Calculated properties

Q: What does r²SCAN+rVV10 give for amorphous In81Mg19 oxide (remark: a learned potential made the glass)?
A: The density is 6.395 g/cm³, the modulus of elasticity in tension is 109.814 GPa, the average number of nearest neighbors per cation is 5.464, the mean bond distance is 2.140 angstrom and the formation energy relative to the pure elements is -1.949 eV/atom.

Task: estimate the DFT (PBEsol) result for the scandium sulfide Sc3S2 (No. 166) (remark: without LO-TO splitting).
Answer: highest-frequency Γ mode without LO–TO splitting 346 cm⁻¹